Simulation summary

According to HSE06, a Si-on-Hf antisite (SiHf) in amorphous HfSiO4 (remark: this method missed its lab check; a learned potential made the glass; only 2 of 6 sites gave a value) has a σ[ε_vert(+1→0) − E_VBM] over sites of 0.37 eV and a σ[ε_vert(-1→0) − E_VBM] over sites of 1.02 eV.
According to r2SCAN, LaY2Ni (space group No. 62) has a bulk modulus of 46 GPa.
At the r2SCAN+rVV10 shifted to the HSE06 gap level, hexagonal Ge2Sb2Te5 (space group P-3m1) shows a calculated absorption threshold measured from the band-gap energy of 0.08 eV, a direct optical absorption onset E_onset at 10 μm⁻¹ of 1.07 eV, a direct optical absorption coefficient α at λ = 589 nm of 130 per μm and an ideal PCE at 0.5 μm absorber thickness (direct transitions only) of 15.5 %.
According to r2SCAN, auerbakhite (Tl2MnAs2S5) has a mean atoms-in-molecules (AIM) charge on Tl of 0.60 e, a mean atoms-in-molecules (AIM) charge on Mn of 1.29 e, a mean atoms-in-molecules (AIM) charge on As of 0.80 e and a mean atoms-in-molecules (AIM) charge on S of -0.82 e.
According to r2SCAN+D3(BJ), C10H18Br2N4Te2Sn (space group No. 2) has a calculated electronic band gap of 3.1 eV.
At the r2SCAN level, Mg3Pd12Sn (space group P4/mmm) shows a resistivity–mean free path product along the worst axis of 20.2 ×10⁻¹⁶ Ω m².
At the Tersoff (force field) level, ordered Si0.5Ge0.5 (space group No. 164) ((0001) biaxial strain, ε = +1.5%) shows a cell volume per atom of 22 A^3/atom.
At the r2SCAN level, Ti6FeNi (space group No. 139) shows a shear elastic modulus of 62.4 GPa, a tensile modulus of 161 GPa, a Poisson's ratio ν of 0.29, a density of 5.51 g cm⁻³, a B of 126 GPa and an A^U of 0.25.
According to r2SCAN+rVV10, antifluorite potassium hexachlorostannate has a Pugh's ductility index (B/G) of 1.93, a longitudinal acoustic velocity of 3.45 km s⁻¹, a shear wave velocity of 1.91 km s⁻¹, a Debye velocity of 2.13 km s⁻¹, a θD of 211 K and a κph,min of 0.45 W/mK.
At the r2SCAN level, the PtSn4/3C-SiC (110) interface shows a γ_int of 1.90 J m-2.
At the HSE06 level, the actinium oxychloride (100) surface (space group No. 129) (8.4-Å-thick slab) shows a VBM depth below vacuum of 6.2 eV.
According to HSE06, Cu7Al (space group No. 225) (in the unit cell of Rh7Al) has a lowest zone-centre optic mode frequency (negative when imaginary) of 87.03 cm^-1.
At the r2SCAN and r2SCAN+rVV10 level, ordered Mg0.5Cd0.5Te0.5Se0.5 (space group No. 160) (remark: signs depend on the cell's orientation) shows a bare electronic contribution to r33 of 3.39 pm/V, a bare electronic contribution to r22 of -1.86 pm/V, a bare electronic contribution to r13 of -0.53 pm/V and a bare electronic contribution to r51 of -0.54 pm/V.
At the r2SCAN+rVV10 level, Al5Sb3Te3 (space group Pmm2) shows a phonon free energy Fph(50 K) of 34 meV atom⁻¹, a phonon free energy Fph(100 K) of 29 meV atom⁻¹, a phonon free energy Fph(298 K) of -24 meV atom⁻¹, a phonon free energy Fph(600 K) of -162 meV atom⁻¹ and a phonon free energy Fph(1000 K) of -404 meV atom⁻¹.
According to r2SCAN, the Ba(PF6)F (01-1) surface (space group No. 2) (outermost layer F, subsurface F, F and P) has a Δz of surface F (positive away from the slab center) of -0.25 Å.
At the r2SCAN level, Zr5ZnAs3 (space group P63/mcm) shows an imaginary part of the interband dielectric function at 0.5 eV of 68, an imaginary part of the interband dielectric function at 0.75 eV of 50, an imaginary part of the interband dielectric function at 1 eV of 38, an imaginary part of the interband dielectric function at 1.25 eV of 38, an imaginary part of the interband dielectric function at 1.5 eV of 27 and an imaginary part of the interband dielectric function at 2 eV of 22.
At the r2SCAN level, VCoPd5Te2 (space group No. 107) shows a cell volume per atom of 18 A^3/atom.
According to r2SCAN, Rb2Pt3US6 (space group No. 69) has a bulk modulus of 28 GPa.
According to r2SCAN, the W(4f) photoemission peak of In6WO12 (space group No. 148) (reference: tungsten, in space group 229) has an EB measured from E_VBM of 32.89 eV, a ΔBE of 1.49 eV, a core-level shift in the initial-state approximation of 0.23 eV and a relaxation contribution to the binding energy shift of 1.26 eV.
According to r2SCAN, lutetium pyrosilicate (space group No. 14) (at a temperature of 600 K) has a κL,a of 3.4 W/mK, a lattice thermal conductivity along [010] of 3.1 W/mK and a κ_lat (c axis) of 3.5 W/mK.
At the r2SCAN level, YMn2Al10 (space group No. 63) shows a mean atoms-in-molecules (AIM) charge on Y of 1.57 e, a mean atoms-in-molecules (AIM) charge on Mn of -2.06 e and a mean atoms-in-molecules (AIM) charge on Al of 0.26 e.
At the HSE06 level, cesium perrhenate (space group No. 62) shows a calculated minimum direct band gap of 6.06 eV, a calculated Eg (with SOC) of 6.01 eV and a calculated smallest direct gap including spin–orbit coupling (SOC) of 6.04 eV.
According to r2SCAN, YCoSn2 (space group No. 2) has an electronic density of states at the Fermi level N(EF) of 0.30 per eV per atom.
According to r2SCAN and r2SCAN+rVV10, ordered Mg0.25Cd0.25Zn0.5Te (space group No. 121) (remark: signs depend on the cell's orientation) has a Pockels coefficient r63 of -3.71 pm/V and a Pockels coefficient r41 of -3.53 pm/V.
At the HSE06 level, Sc on Hf's site in monoclinic HfO2 (space group P21/c) (remark: further charges may be stable) shows a double donor level (1+/2+) above Ev of 0.30 eV, a double donor level (1+/2+) below Ec of 5.42 eV, a transition level (1-/1+) above Ev of 0.85 eV and a transition level (1-/1+) below Ec of 4.86 eV.
At the r2SCAN level, HfMn4Ga (space group F-43m) shows a bulk modulus of 82 GPa.
According to HSE06 + SOC, ordered HgGeAs0.5P1.5 (space group No. 5) has a σ3/τ (undoped, 300 K) of 3.8e-05 ×10¹⁸ per Ω m s, a σ3/τ (undoped, 600 K) of 0.015 ×10¹⁸ per Ω m s and a σ3/τ (undoped, 900 K) of 0.15 ×10¹⁸ per Ω m s.
According to r2SCAN with HSE06 band edges, Ce incorporated on the Li sublattice (CeLi) in Rb2Li2SiO4 (space group No. 2) (Wyckoff site 2i, x = 0.2, y = 0.59, z = 0.42) has a ZPL for capture of a valence-band hole (initial charge state +1) of 4.06 eV.
According to r2SCAN+rVV10, Zn(NH3)2(NH2)Br (space group P21/c) has a Zn 3d PDOS per atom integrated over occupied states of 10, a VBM-referenced center of mass of the occupied Zn 3d partial DOS of -4.11 eV, a N 2p PDOS per atom integrated over occupied states of 4.5, a VBM-referenced center of mass of the occupied N 2p partial DOS of -4.53 eV, a H 1s PDOS per atom integrated over occupied states of 0.4 and a VBM-referenced center of mass of the occupied H 1s partial DOS of -6.29 eV.
At the r2SCAN+U level, the (010) surface of ZnV3O8 (space group Iba2) (ending in half a plane of O over half a plane of O and O, from the bulk band edges) shows a VBM depth below vacuum of 7.5 eV.
According to r2SCAN + SOC, electron carriers in anti-Ruddlesden-Popper Sr4P2O has a thermoelectric power at 300 K and a carrier density of 1e+18 cm⁻³ of -363 μV K⁻¹, a thermoelectric power at 300 K and a carrier density of 1e+19 cm⁻³ of -177 μV K⁻¹ and a thermoelectric power at 300 K and a carrier density of 1e+20 cm⁻³ of -53 μV K⁻¹.
At the r2SCAN+rVV10 level, V2Te3Se (space group Pm) shows a shear elastic modulus of 21.5 GPa, a tensile modulus of 54.2 GPa, a Poisson's ratio ν of 0.26, a density of 6.39 g cm⁻³, a B of 35.1 GPa and an A^U of 1.7.